Compound; Symmetry; Case; Theory; Remark; Result
MgZn2N2; P-3m1; -; HSE06 + SOC; -; undoped conductivity over relaxation time (900 K) 0.00089 ×10¹⁸ per Ω m s
Er3BeCrS7; P63; at 600 K; r²SCAN; -; "median speed (heat carriers along the worst direction) 1.6 km/s; median lifetime (heat carriers along the worst direction) 5.0 ps"
Y₂AuP₂O; No. 12; -; HSE06; -; calculated band gap 0.0 eV
ZnHgTe2; Pmn21; at 1 GPa; r²SCAN; -; "lattice constant a 4.439 Å; lattice constant b 8.915 Å; lattice constant c 6.291 Å; density 6.954 g/cm³; mean distance to the nearest neighbour 2.672 Å; mean distance from the Zn site to its 4 nearest neighbours 2.643 Å"
TlCdVCl₆; No. 15; -; HSE06; -; sizes of the largest moments within atomic spheres (V) 1.75 μB
ordered Mg₀.₅Zn₀.₅Se; No. 156; Zn antisite on the Se site, Wyckoff site 1a, (x, y, z) = (0, 0, 0.62), atomic chemical potentials minimizing the defect formation energy; r2SCAN+rVV10 with HSE06 band edges; further charges may be stable; formation energy with Fermi level in mid gap 2.57 eV
lead(111) coating on calcite-type magnesium carbonate (101̄4); -; -; r2SCAN+rVV10 with HSE06 band edges; -; electron barrier 2.49 eV
Ba₅ScSe₆; No. 12; -; r2SCAN+rVV10; -; "mean Bader charge (Ba) 1.37 e; mean Bader charge (Sc) 1.78 e; mean Bader charge (Se) -1.44 e"
WMn₂B₄; No. 71; -; r²SCAN; -; "interband ε2 (3 eV) 15; interband ε2 (5 eV) 9.9"
(101)-oriented Er₅Au₂Sb surface; No. 140; Au-terminated, with Er beneath; r²SCAN; -; work function 3.5 eV
WCo₄NiSi₉; No. 160; -2.4% [11̄00] uniaxial strain; PBEsol; -; "density of states within about 0.4 eV of the Fermi level 0.340 states/eV per atom; energy relative to the unstrained cell 5.644 meV/atom; uniaxial stress, positive in tension -5.693 GPa"
LiTlHPO₃; No. 5; N replacing O, 4c lattice site at (0.15, 0.56, 0.59) in reduced coordinates; DD-RSH-CAM; -; "transition level above valence band (+1/0) 2.10 eV; transition level below conduction band (+1/0) 4.25 eV; transition level above valence band (0/-1) 2.86 eV; transition level below conduction band (0/-1) 3.49 eV"
(001)-oriented AgZn₂GaSe₄ surface; No. 6; AgSe-terminated, with GaSe beneath and, on the other side, ZnSe-terminated, with ZnSe and GaSe beneath; r²SCAN; -; "mean surface energy 0.25 J/m²; mean tensile surface stress averaged over directions 0.1 N/m"
ordered CaGa₁.₅Al₀.₅; No. 8; -; AM05; doubtful: it includes the strain energy of another functional's geometry; energy of formation -0.5 eV/atom
Ni₃PtO₂(BO₃)₂; No. 12; 600 K; r2SCAN+U; -; "lattice thermal conductivity within one 100 nm grain (a) 3.2 W/(m K); lattice thermal conductivity within one 100 nm grain (b) 11 W/(m K); lattice thermal conductivity within one 100 nm grain (c) 6.2 W/(m K)"
LaBiO₃; No. 148; free holes; r2SCAN + SOC; -; "highest power factor over relaxation time (300 K) 9.3 ×10¹⁰ W/(m K² s); highest power factor over relaxation time (600 K) 15 ×10¹⁰ W/(m K² s); highest power factor over relaxation time (900 K) 17 ×10¹⁰ W/(m K² s)"
CsRa₂BiO₅; No. 71; -; r2SCAN shifted to the HSE06 gap; -; "refractive index at long wavelengths 2.03; electronic permittivity 4.11; refractive index at 589 nm 2.11; birefringence at long wavelengths 0.065; birefringence at 589 nm 0.081; onset of direct absorption at 1 per μm 2.98 eV"
Ta₂CTe₂; No. 166; -; r2SCAN+rVV10; metallic, and in good metals electrons carry most of the heat; "bulk over shear modulus 1.99; longitudinal sound speed 3.10 km/s; transverse sound speed 1.70 km/s; mean sound speed 1.90 km/s; Debye temperature 208 K; minimum lattice thermal conductivity 0.49 W/(m K)"
Ag₂HfTe₃; No. 11; -; HSE06; -; calculated band gap 0.7 eV
LaCo₂B₂; No. 70; -; PBEsol; -; energy of formation -0.5 eV/atom
BaZrN₂; No. 129; -; r²SCAN; -; "quadrupole coupling size (Zr) 13.5 MHz; highest NQR line (Zr) 4.04 MHz"
silicon carbide (110) [F4̄3m] grown on rubidium sulfide (110); -; -; r2SCAN+rVV10; -; "work of separation 1.02 J/m²; shortest distance across 2.24 Å; interface dipole 3.25 eV"
ordered ScPtSb₀.₅As₀.₅; No. 6; -; r2SCAN shifted to the HSE06 gap; -; "refractive index at long wavelengths 4.26; electronic permittivity 18.1; refractive index at 589 nm 4.83; birefringence at long wavelengths 0.021; birefringence at 589 nm 0.076; onset of direct absorption at 1 per μm 0.48 eV"
Ba₂SnTe₄; No. 11; -; r2SCAN+rVV10; -; "energy above hull 37 meV/atom; cohesive energy 3.84 eV/atom; density 5.43 g/cm³; formation energy with spin-orbit coupling -1.275 eV/atom"
Sc₂Co₃Ir; No. 194; -; r²SCAN; -; energy of formation -0.5 eV/atom
Ca₂Ag₃AsO₆; No. 12; -; r2SCAN shifted to the HSE06 gap; -; "refractive index at long wavelengths 2.13; electronic permittivity 4.54; refractive index at 589 nm 2.23; birefringence at long wavelengths 0.038; birefringence at 589 nm 0.071; onset of direct absorption at 1 per μm 3.06 eV"
LiGaSe₂; No. 115; -; LMBJ; -; mean electron mass 0.26 m_e
Ca11Al14O32; C2; Si on Al's site, site 4c at 0.02 0.13 0.29, in the growth that favours it most; r2SCAN with HSE06 band edges; -; "formation energy with Fermi level at valence band top (charge +1) -3.62 eV; formation energy with Fermi level at valence band top (charge 0) 1.08 eV"
Sn₄As₃S; No. 38; -; r²SCAN; -; energy of formation -0.1 eV/atom
Hf₆ZnAs₂; No. 189; -; r²SCAN; -; "states at the Fermi level per eV per atom of its element (Hf 5d) 0.49; states at the Fermi level per eV per atom of its element (Zn 3d) 0.024; states at the Fermi level per eV per atom of its element (As 4s) 0.005; states at the Fermi level per eV per atom of its element (As 4p) 0.053"
aluminum antimonide (110) grown on cesium fluoride (100); -; -; r2SCAN+rVV10; -; "work of separation 0.128 J/m²; shortest distance across 3.97 Å; interface dipole 0.0671 eV"
Rb₂OsCl₅F; No. 107; -; r2SCAN+rVV10; -; "energy above hull 7 meV/atom; cohesive energy 3.65 eV/atom; density 4.00 g/cm³; formation energy with spin-orbit coupling -1.682 eV/atom"